Simulation summary

Calculations on Co5SiB2 (I4/mcm, tetragonal) with r2SCAN yield an optical absorption per unit volume of a small spherical particle in water between 400 and 700 nm of 16 μm²/μm³ and an optical absorption per unit volume of a small spherical particle in water between 700 and 1350 nm of 5.2 μm²/μm³. Calculations on InHfSeS (R3m, rhombohedral) with HSE06 yield a DOS within ~0.2 eV of EF of 0.353 states/eV per atom and an average vF of 6.390 10⁵ m/s.